{"formula": "CoNi3Pd", "sg": "P21/m", "xc": "r2SCAN", "electronic DOS at the Fermi energy [per eV per atom]": 1.19}
{"formula": "CuPt-ordered Ga2AsP", "sg": "R3m", "xc": "r²SCAN with spin–orbit coupling", "thermopower of the undoped material at 900 K assuming DOS-proportional scattering [uV/K]": -314}